InGa3S2Se4 (Cm) was studied in r2SCAN, where its unit cell volume equals 583.6 Å³, its number of formula units Z equals 2 and its volume per atom equals 29.18 Å³.
Ta2EuS6 (C2/c) was studied in r2SCAN, where its unit cell volume equals 806.0 Å³ and its number of atoms in the cell equals 36.
NbHfSi4 (Amm2) was studied in PBE, where its unit cell volume equals 188.8 Å³ and its number of atoms in the cell equals 12.
cyclodecasulfur (S) (C2/c) was studied in HSE06+D3, where its unit cell volume equals 986.0 Å³, its number of atoms in the cell equals 40 and its volume per atom equals 24.65 Å³.
Within PET-OMAD-S (machine-learned potential), Al6Ir2Pt (Pmmm) is found to have a unit cell volume of 153.2 Å³, a number of atoms in the cell of 9 and a volume per atom of 17.02 Å³.
Within r2SCANh, BeClF (P41) is found to have a unit cell volume (12 atoms) of 210.6 Å³.
Be2BaP2 (I4/mmm) was studied in PBEsol, where its unit cell volume equals 174.2 Å³ and its number of formula units Z equals 2.
BiMo2O10 (P21/m) was studied in r2SCAN+rVV10, where its unit cell volume (26 atoms) equals 365.6 Å³.
Al3GaN4 (Imm2) was studied in SevenNet-l3i5 (machine-learned potential), where its unit cell volume equals 165.5 Å³ and its number of formula units Z equals 2.
ZnMgGe2O6 (R3) was studied in MACE-MPA-0 (machine-learned potential), where its unit cell volume (hexagonal axes, 30 atoms) equals 296.1 Å³.
Within r2SCAN+rVV10, CuPtSbS2 (Cmc21) is found to have a unit cell volume (Z = 4) of 378.0 Å³ and a volume per atom of 18.90 Å³.
Within r2SCAN, Hg3Cd3S5Se (P3m1) is found to have a unit cell volume (12 atoms) of 315.4 Å³.
Cu3AgPd2 (P4/mmm) was studied in WC, where its unit cell volume (Z = 1) equals 80.41 Å³.
Within PBEsol, Na2Mn2CS (P4mm) is found to have a unit cell volume of 106.9 Å³ and a number of atoms in the cell of 6.
kesterite SnBeCu2S4 was studied in HSE06, where its unit cell volume equals 297.1 Å³, its number of formula units Z equals 2 and its volume per atom equals 18.57 Å³.
CdHg2Se2Te (Imm2) was studied in r2SCAN, where its unit cell volume equals 375.4 Å³, its number of formula units Z equals 2 and its volume per atom equals 31.29 Å³.